formula; space group; functional; RPBE E_ads(H2, molecular) [eV]
(201)-oriented Mg2Pd5Cu surface; Pbam, #55; RPBE; -0.12